First-principles data

Q: What does r2SCAN+rVV10 give for RbTlNpTe3 in P21/m?
A: The calculated band gap with spin-orbit coupling is 0.00 eV.

Task: estimate the DFT-r2SCAN result for MgTi2Pt2 in P4/mbm.
Answer: states at the Fermi level per eV per atom of its element (Ti 3d) 0.71 and states at the Fermi level per eV per atom of its element (Pt 5d) 0.16